## AuCoCl3 (Cmc2_1)
rev-vdW-DF2 results
remark: another spin order may be lower
total spin moment per formula unit: 3.0 μB

## Li3Mn3AgO6 (P1)
r2SCAN results
net magnetic moment: 0.00 μB/formula unit

## perovskite strontium ferrate(IV)
M06-SX results
magnetic moment: 4.00 μB per formula unit

## Mn3Co6Ga2Si (P-3m1)
PBE results
remark: another spin order may be lower
magnetic moment: 13.07 μB per formula unit

## SrAlPbH (P3m1)
HSE06 results
total spin moment per formula unit: 0.00 μB

## Pt6Si (P4/mmm)
r2SCAN+rVV10 results
magnetic moment per formula unit: 0.00 μB

## Ta2Cr3CN4 (Amm2)
revPBE results
remark: another spin order may be lower
total magnetic moment: 0.71 μB per formula unit

## Na4AlGe (P-3m1)
r2SCAN results
total magnetic moment: 0.00 μB per formula unit

## Mg3NpO6 (R-3)
r2SCAN results
magnetic moment: 0.00 μB per formula unit

## LiPbSb (F-43m)
r2SCAN results
magnetic moment: 0.00 μB/formula unit

## AgCl5 (R3m)
PBE results
magnetic moment per formula unit: 0.00 μB

## genthelvite (Zn4Be3Si3O12S)
r2SCAN results
net magnetisation per formula unit: 0.00 μ_B

## AgSiP (R3m)
HSE06 results
total spin moment: 0.00 μB/formula unit

## Sc3Fe2RuGa9 (P4/mmm)
r2SCAN results
magnetic moment: 0.00 μB/formula unit

## CrAl2N3 (Pmmn)
WC results
remark: not the ground state
total magnetic moment: 2.44 μB/formula unit

## CsRbK2CuAs2 (R3m)
SCAN+rVV10 results
remark: another spin order may be lower
total magnetic moment: 1.00 μB per formula unit

## Rb2Pb(TeO3)2 (R-3m)
r2SCAN results
magnetic moment: 0.00 μB/formula unit

## BaO4H2 (Pccn)
r2SCAN results
net magnetic moment: 0.00 μB per formula unit

## Rb4HgAs2 (R-3m)
r2SCAN results
net moment per formula unit: 0.00 μB

## BaPdS2 (Cmcm)
r2SCAN+rVV10 results
total spin moment: 0.00 μB/formula unit

## VCrFe4Pt18 (I4/mmm)
r2SCAN results
remark: not the ground state
net moment: 23.96 μB/formula unit

## NaCl-type dysprosium monosulfide
BEEF-vdW results
remark: not the ground state
total magnetic moment per formula unit: 4.42 μB

## UPtSn (P-62m)
r2SCAN results
net magnetisation per formula unit: 0.00 μ_B

## UH4C8O6 (P-1)
r2SCAN+rVV10 results
magnetic moment: 0.00 μB/formula unit